Calculated properties

W9Re in P4/mmm; r2SCAN meta-GGA; magnetic moment per atom 0.00 μ_B/atom
KNa₂PbF₈ in P2/m; r2SCAN meta-GGA; magnetic moment per atom 0.00 μ_B/atom
SrCuF₄ in I4/mcm; DFT-LDA; magnetic moment per atom 0.17 μ_B/atom
beta-neptunium(III) bromide; r²SCAN+rVV10; magnetic moment per atom 0.00 μ_B/atom
orthorhombic perovskite calcium zirconium sulfide; r²SCANh; magnetic moment per atom 0.00 μ_B/atom
MnRhPdZn in F-43m; r2SCAN meta-GGA; magnetic moment per atom 0.00 μ_B/atom
Ti₃Cr₂C₂N₃ in I4mm; PBEsol+SOC; magnetic moment per atom 0.33 μ_B/atom
Ca₂LaRuO₆ in C2/m; HSE06 hybrid DFT; magnetic moment per atom 0.30 μ_B/atom
Fe2Ge3 in R-3c; r2SCAN meta-GGA; magnetic moment per atom 0.00 μ_B/atom
Ba2Sr3Rh9P7 in P-6; r2SCAN meta-GGA; magnetic moment per atom 0.00 μ_B/atom
NiGaCr₄Se₈ in F-43m; r2SCAN meta-GGA; magnetic moment per atom 0.00 μ_B/atom
MoO₂F in Cm; r²SCAN+U; magnetic moment per atom 0.00 μ_B/atom
chromium diselenide in Fd-3m; r²SCAN+rVV10; magnetic moment per atom 0.78 μ_B/atom
CeScSi in I4/mmm, biaxially strained by -1% in the (001) plane; DFT (PBEsol); magnetic moment per atom 0.32 μ_B/atom
Fe₂PdPt₆ in C2/m; r2SCAN meta-GGA; magnetic moment per atom 0.99 μ_B/atom
CrIr3 in P2/m; DFT (PBEsol) (remark: not the ground state; doubtful: it relaxed to a cell whose proportions differ from the given one's by over 8%); magnetic moment per atom 0.00 μ_B/atom
MnFe₃Co₂Ni₂ in C222; TASK; magnetic moment per atom 2.12 μ_B/atom
KTaMoO₆ in P4bm; r²SCAN+rVV10; magnetic moment per atom 0.00 μ_B/atom
AgRhF₅ in C2/c; r2SCAN meta-GGA; magnetic moment per atom 0.14 μ_B/atom
erbium ultraphosphate in Pnma; r2SCAN meta-GGA (remark: 4f moments left out); magnetic moment per atom 0.00 μ_B/atom
PtTl₂ in Fm-3m; r2SCAN meta-GGA; magnetic moment per atom 0.00 μ_B/atom
nickel tungsten oxide in P2/c; DFT-LDA (remark: not the ground state); magnetic moment per atom 0.33 μ_B/atom
KInPuCl₅ in P-1; r²SCAN+U; magnetic moment per atom 0.62 μ_B/atom
Re₂SCl₁₂ in P2₁/m; r²SCAN+rVV10; magnetic moment per atom 0.00 μ_B/atom
pyrochlore scandium pyrosilicate; r2SCAN meta-GGA; magnetic moment per atom 0.00 μ_B/atom
FeCo₃B₄ in Pm, -0.75% uniaxial strain parallel to [010]; DFT (PBEsol); magnetic moment per atom 0.11 μ_B/atom
ZrTi₃Zn in P-1; r2SCAN meta-GGA; magnetic moment per atom 0.00 μ_B/atom
YIrO₄ in P2₁/c; r2SCAN meta-GGA; magnetic moment per atom 0.00 μ_B/atom
RuFeP₂ in P2₁/m, +1% equibiaxial strain in (001), other strain components zero; DFT (PBEsol); magnetic moment per atom 0.07 μ_B/atom
MnAgZn₄ in P4/mmm; r2SCAN meta-GGA; magnetic moment per atom 0.00 μ_B/atom
CaRhF₆ in C2/m; r2SCAN meta-GGA; magnetic moment per atom 0.00 μ_B/atom
Fe₃Pd₃Mn₂ in Pmmm; DFT-LDA (remark: not the ground state); magnetic moment per atom 1.97 μ_B/atom